First-principles data

At the SevenNet-l3i5 (machine-learned potential) level, HfZrTi2Ni2Ru2 [P-4m2] shows a cell volume V (8 atoms) of 126.0 Å³.